Calculated properties

Task: estimate the r2SCAN+rVV10 result for Cd1 In1 P1 S1 in R3m, no. 160.
Answer: compliances at 0 K (S11 + S12) 8.12 1/TPa, compliances at 0 K (S13) -3.01 1/TPa and compliances at 0 K (S33) 11.1 1/TPa

Task: estimate the r²SCAN result for As2 Cu1 Hf4 Ni1 in Pm, no. 6.
Answer: net spin moment (with spin-orbit coupling) 0.20 μB per formula unit